Calculated properties

Formula, Symmetry, System, Functional, Remark, Result
AuYBaS3, "Cmcm, No. 63", yttrium vacancy (VY), r2SCAN with HSE06 band edges, "further charges may be stable; By its imaginary polar vibration the perfect crystal would distort at 0 K, and these numbers are for the undistorted form", charge-state transition level (+1/−1) referenced to the VBM 0.17 eV; charge-state transition level (+1/−1) under the CBM 2.31 eV; charge-state transition level (−1/−2) referenced to the VBM 0.47 eV; charge-state transition level (−1/−2) under the CBM 2.01 eV; charge-state transition level (−2/−3) referenced to the VBM 0.74 eV; charge-state transition level (−2/−3) under the CBM 1.74 eV
AgSrAs, "P63/mmc, No. 194", calculated at 300 K, DFT-r2SCAN, -, median free path of the heat carriers 16 nm; median speed of heat-carrying phonons 2.0 km s⁻¹; median τph (heat carriers) 9.3 ps